crystal  symmetry  functional  net magnetic moment [μB per formula unit]
Ni2TiIn  Fm-3m  GGA-PBE  0.00
rhombohedral BiSb  R$\bar{3}$m  r²SCAN+D4  0.00
Ta4WB4  Immm  GGA-PBE  0.00
cubic RhNi$_{7}$  Fm$\bar{3}$m  r²SCAN  6.07